Calculations on SrBi2TiO6 (R3) with r²SCAN yield an electrons per atom (filled shells, O 2p) of 5.0 and a band centre from the valence band top (filled shells, O 2p) of -2.46 eV. Calculations on Zn7Al6 (R-3m) with r²SCAN yield an electrons per atom (filled shells, Zn 3d) of 9.9, a band centre from the Fermi level (filled shells, Zn 3d) of -8.25 eV, an electrons per atom (filled shells, Al 3p) of 2.6 and a band centre from the Fermi level (filled shells, Al 3p) of -4.44 eV. Calculations on C14H17ClO3S (P21) with r2SCAN+rVV10 yield an electrons per atom (filled shells, C 2p) of 2.8, a band centre from the valence band top (filled shells, C 2p) of -4.84 eV, an electrons per atom (filled shells, H 1s) of 0.7, a band centre from the valence band top (filled shells, H 1s) of -5.38 eV, an electrons per atom (filled shells, O 2p) of 4.6 and a band centre from the valence band top (filled shells, O 2p) of -3.98 eV. With r²SCAN, we obtain for LiGdPtSn (F-43m) an electrons per atom (filled shells, Sn 5s) of 1.3, a band centre from the valence band top (filled shells, Sn 5s) of -7.85 eV, an electrons per atom (filled shells, Sn 5p) of 3.1 and a band centre from the valence band top (filled shells, Sn 5p) of -2.72 eV.